DFT results

## CuAu6Zn8 (space group R-3)
DFT (r2SCAN) results
states at the Fermi level: 0.30 per eV per atom

## CaMg3Al2 (space group C2/m)
DFT (r2SCAN) results
states at the Fermi level: 0.39 per eV per atom

## Y<sub>2</sub>CoCuC (space group P4/mmm, tetragonal)
DFT (r2SCAN) results
states at the Fermi level: 0.42 per eV per atom

## RhPt9Al2 (space group P4/mmm)
DFT (r2SCAN) results
states at the Fermi level: 0.94 per eV per atom

## V<sub>5</sub>RhPd<sub>4</sub> (space group P4/mmm, tetragonal)
DFT (r2SCAN) results
states at the Fermi level: 0.80 per eV per atom

## SrPdCu2Ga4 (space group R-3m)
DFT (r2SCAN) results
states at the Fermi level: 0.32 per eV per atom

## Tl<sub>3</sub>VBr<sub>7</sub> (space group C2, monoclinic)
r²SCAN+U+rVV10 results
states at the Fermi level: 0.11 per eV per atom

## InSbTe<sub>2</sub> (space group R3m, rhombohedral)
r²SCAN+rVV10 results
states at the Fermi level: 0.048 per eV per atom

## BaSrPt<sub>2</sub>Ga<sub>4</sub> (space group Amm2, orthorhombic)
DFT (r2SCAN) results
states at the Fermi level: 0.46 per eV per atom

## CaRuGe<sub>3</sub> (space group I4mm, tetragonal)
DFT (r2SCAN) results
states at the Fermi level: 0.51 per eV per atom

## CoVSe<sub>4</sub> (space group Cm, monoclinic)
r²SCAN+rVV10 results
states at the Fermi level: 0.14 per eV per atom

## Sc<sub>3</sub>P<sub>2</sub> (space group Pnma, orthorhombic)
DFT (r2SCAN) results
states at the Fermi level: 0.51 per eV per atom

## Ti<sub>6</sub>Si<sub>2</sub>P (space group P-62m, hexagonal)
DFT (r2SCAN) results
states at the Fermi level: 0.34 per eV per atom

## Sc<sub>4</sub>Co<sub>2</sub>CuZn (space group R-3m, rhombohedral)
DFT (r2SCAN) results
states at the Fermi level: 0.62 per eV per atom

## LiZr3Ir4 (space group I4/mmm)
DFT (r2SCAN) results
states at the Fermi level: 0.34 per eV per atom

## YMgZn4 (space group F-43m)
DFT (r2SCAN) results
states at the Fermi level: 0.32 per eV per atom

## Ca<sub>2</sub>Zn<sub>3</sub>Ge (space group Pmc2<sub>1</sub>, orthorhombic)
DFT (r2SCAN) results
states at the Fermi level: 0.32 per eV per atom

## Ta2FePd (space group P4/mmm)
DFT (r2SCAN) results
states at the Fermi level: 0.58 per eV per atom

## La<sub>2</sub>MgAu<sub>3</sub>Sn<sub>4</sub> (space group P-4m2, tetragonal)
DFT (r2SCAN) results
states at the Fermi level: 0.35 per eV per atom

## Fe<sub>2</sub>AsTe<sub>3</sub> (space group Pm, monoclinic)
DFT (r2SCAN) results
states at the Fermi level: 0.18 per eV per atom

## Pd<sub>5</sub>CdAl<sub>4</sub> (space group P4/mmm, tetragonal)
DFT (r2SCAN) results
states at the Fermi level: 0.31 per eV per atom

## CaCo<sub>12</sub>B<sub>6</sub> (space group R-3m, rhombohedral)
DFT (r2SCAN) results
states at the Fermi level: 0.55 per eV per atom

## Ca3Ni4Si2 (space group C2/m)
DFT (r2SCAN) results
states at the Fermi level: 0.47 per eV per atom

## In<sub>6</sub>SnBi (space group P4/mmm, tetragonal)
DFT (r2SCAN) results
states at the Fermi level: 0.47 per eV per atom